First-principles data

r2SCAN predicts that Mg3Rh2Ga4 in C2/m has a Rh 4d partial density of states at the Fermi level per eV per Rh atom of 0.46, a Ga 4s partial density of states at the Fermi level per eV per Ga atom of 0.048 and a Ga 4p partial density of states at the Fermi level per eV per Ga atom of 0.39. r2SCAN predicts that LaY$_{2}$Co$_{6}$ in P6/mmm has a La 5d partial density of states at the Fermi level per eV per La atom of 0.20, a La 4f partial density of states at the Fermi level per eV per La atom of 0.031, an Y 4d partial density of states at the Fermi level per eV per Y atom of 0.16 and a Co 3d partial density of states at the Fermi level per eV per Co atom of 0.22. r2SCAN predicts that Sc$_{2}$TaCo$_{2}$ in Immm has a Sc 3d partial density of states at the Fermi level per eV per Sc atom of 0.43, a Ta 5d partial density of states at the Fermi level per eV per Ta atom of 0.76 and a Co 3d partial density of states at the Fermi level per eV per Co atom of 0.49. r2SCAN predicts that NiPt$_{4}$Zn$_{5}$ in P4/mmm has a Ni 3d partial density of states at the Fermi level per eV per Ni atom of 0.39, a Pt 5d partial density of states at the Fermi level per eV per Pt atom of 0.18 and a Zn 3d partial density of states at the Fermi level per eV per Zn atom of 0.008. r2SCAN+rVV10 predicts that Ta$_{2}$NiSe$_{7}$ in C2/m has a Ni 3d partial density of states at the Fermi level per eV per Ni atom of 0.083, a Ta 5d partial density of states at the Fermi level per eV per Ta atom of 0.22 and a Se 4p partial density of states at the Fermi level per eV per Se atom of 0.084. r2SCAN gives BaCu$_{2}$BSe$_{4}$ in I-42m a Ba 5d partial density of states at the Fermi level per eV per Ba atom of 0.10, a Cu 3d partial density of states at the Fermi level per eV per Cu atom of 0.78, a B 2p partial density of states at the Fermi level per eV per B atom of 0.076 and a Se 4p partial density of states at the Fermi level per eV per Se atom of 0.71. r2SCAN predicts that Mg3Cd in P63/mmc has a Cd 4d partial density of states at the Fermi level per eV per Cd atom of 0.005. r2SCAN gives LaY$_{2}$Pd$_{4}$Ga$_{2}$ in C2/m a La 5d partial density of states at the Fermi level per eV per La atom of 0.87, a La 4f partial density of states at the Fermi level per eV per La atom of 0.090, an Y 4d partial density of states at the Fermi level per eV per Y atom of 0.81, a Pd 4d partial density of states at the Fermi level per eV per Pd atom of 0.24, a Ga 4s partial density of states at the Fermi level per eV per Ga atom of 0.037 and a Ga 4p partial density of states at the Fermi level per eV per Ga atom of 0.70.